Pb3CdTe4 (Pm-3m, cubic)
functional: r²SCAN+rVV10
magnetic moment per formula unit: 0.00 μB

Li7N2Cl (P-3m1, trigonal)
functional: HSE06
magnetic moment per formula unit: 0.00 μB

Eu2CoRu3Ge4 (P-4m2, tetragonal)
functional: r2SCAN
magnetic moment per formula unit: 13.67 μB

Ni5In (Cmmm)
functional: LDA
magnetic moment per formula unit: 1.00 μB

LiSb4Te7 (P-3m1)
functional: r²SCAN+rVV10
magnetic moment per formula unit: 0.00 μB

Ti2TcO6 (Pbcn, orthorhombic)
functional: r2SCAN
magnetic moment per formula unit: 3.00 μB

Sr2CrReO6 (Fm-3m)
functional: r2SCAN
remark: doubtful
magnetic moment per formula unit: 1.0 μB

Fe(OH)2Cl (P-42_1m, tetragonal)
functional: r2SCAN
magnetic moment per formula unit: 0.00 μB

Ta2CrS6 (C2/m)
functional: PBEsol
magnetic moment per formula unit: 2.50 μB

ErPtP (F-43m, cubic)
functional: PBEsol
remark: another spin order may be lower
magnetic moment per formula unit: 2.81 μB

NiGaGe2O6 (R3, rhombohedral)
functional: r2SCAN
remark: another spin order may be lower
magnetic moment per formula unit: 1.77 μB

TlCoO2 (P2_1/m, monoclinic)
functional: r²SCAN+U
magnetic moment per formula unit: 0.00 μB